First-principles data

MACE-MPA-0 (machine-learned potential) gives rhombohedral Ru2ScLaO6 (R3) a unit cell volume (hexagonal axes) of 371.2 Å³ and a number of atoms in the cell of 30. PBE gives hexagonal Sb2Te (P-3m1) a unit cell volume (9 atoms) of 295.1 Å³.